r²SCAN+rVV10 with HSE06 band edges predicts that a film of Ag(100) (Fm-3m) on BP(100) (F-43m) (remark: this method failed a lab check: a barrier's change between two metals on one substrate) has a Schottky barrier height for electrons of 1.26 eV and a Schottky barrier height for holes of 0.690 eV.